Computed values

r²SCAN run on tetragonal Sm2CdGe2 (No. 127) finished: elastic constant (C11) = 111 GPa, elastic constant (C12) = 55.4 GPa, elastic constant (C13) = 59.2 GPa, elastic constant (C33) = 130 GPa, elastic constant (C44) = 73.6 GPa, elastic constant (C66) = 57.3 GPa
rVV10 run on rhombohedral Pb3Zn2Se5 (No. 160), +2% biaxial strain in the (0001) plane, other dimensions held finished: lowest optical phonon at the zone centre (negative if imaginary) = 18.62 cm⁻¹
r²SCAN run on hexagonal Ba3SrNb2O9 (No. 176) finished: shear modulus = 38.8 GPa, Young's modulus = 102 GPa, Poisson ratio = 0.31, density = 5.56 g/cm³, hydrostatic bulk modulus = 87.0 GPa, universal anisotropy index = 0.22
r²SCAN run on La3Gd5O12 (I212121), (111) surface, ending in 3 O over 6 O, from the bulk band edges finished: surface ionization energy = 5.47 eV
r2SCAN+rVV10 run on non-crystalline Sn0.54Zn0.23Zr0.14W0.09O1.86 (remark: a learned potential made the glass; this method failed its lab check; its conductivities tend to be low) finished: Allen-Feldman thermal conductivity (100 K) = 0.412 W/(m K), Allen-Feldman thermal conductivity (150 K) = 0.552 W/(m K), Allen-Feldman thermal conductivity (200 K) = 0.650 W/(m K), Allen-Feldman thermal conductivity (250 K) = 0.718 W/(m K), Allen-Feldman thermal conductivity (400 K) = 0.825 W/(m K), Allen-Feldman thermal conductivity (500 K) = 0.858 W/(m K)
r²SCAN run on trigonal InNb6O5(BO3)2 (No. 164) finished: bulk modulus = 68 GPa
r2SCAN with HSE06 band edges run on hexagonal MgMoN2 (No. 194), point defect V_N finished: transition level above valence band (+1/0) = 0.26 eV, transition level below conduction band (+1/0) = 0.99 eV, transition level above valence band (0/-1) = 0.67 eV, transition level below conduction band (0/-1) = 0.58 eV
r2SCAN+SOC run on Sc2HfCo (Cmcm) finished: orbital moments (spins along a, Hf) = -0.003 μB, orbital moments (spins along b, Sc) = -0.002 μB
r²SCAN run on LuNiAl (P-62m), (10-10) surface, no spin finished: surface energy = 1.80 J/m²
r²SCAN run on hexagonal VCrPt6 (No. 187) finished: sizes of spin moments (with spin-orbit coupling, V) = 1.34 μB, sizes of spin moments (with spin-orbit coupling, Cr) = 3.15 μB, net spin moment (with spin-orbit coupling) = 1.14 μB per formula unit
r²SCAN run on tetragonal Mg2IrIn (No. 119) finished: unscreened plasma energy of free electrons = 5.18 eV, least unscreened plasma energy over polarisations = 4.47 eV, lowest plasmon = 14.34 eV, sunlight absorbed by an opaque piece = 47 %, daylight through a 10 nm film = 22 %, width of hyperbolic range = 0.00 eV
DFT-LDA run on rhombohedral MgCd3HgTe5 (No. 160) finished: volume = 33.5 Å³ per atom
r²SCAN run on AlV on a HfO2 substrate (remark: a learned potential made the glass; this method failed a lab check: effective work function on HfO₂) finished: effective work function = 3.605 eV
r²SCAN run on orthorhombic CaLaNiGa (No. 38) (remark: metallic, and in good metals electrons carry most of the heat) finished: bulk over shear modulus = 2.98, longitudinal sound speed = 3.58 km/s, transverse sound speed = 1.73 km/s, mean sound speed = 1.94 km/s, Debye temperature = 198 K, minimum lattice thermal conductivity = 0.46 W/(m K)
HSE run on tetragonal ScPt2Ga (No. 123) (remark: doubtful: it includes the strain energy of another functional's geometry) finished: energy of formation = -1.12 eV per atom
r²SCAN run on monoclinic Pd8SbAs2 (No. 12) finished: states at Fermi level with spin-orbit coupling = 0.37 per eV per atom